DFT results

| formula | space group | method | result |
|---|---|---|---|
| FeCo2Si6 | P-3m1 | PET-OMat-S (machine-learned potential) | volume of the conventional unit cell 116.4 Å³; number of formula units Z 1; volume per atom 12.93 Å³ |
| KNb3O8 | Cmcm | rVV10 | unit cell volume (48 atoms) 736.3 Å³; volume per atom 15.34 Å³ |
| CaSnSe2 | R-3m | DFT-LDA | conventional cell volume (hexagonal axes, 12 atoms) 306.5 Å³ |
| Cr2Ge3O12 | P21/c | r²SCAN+rVV10 | unit cell volume 327.4 Å³; number of atoms in the cell 34 |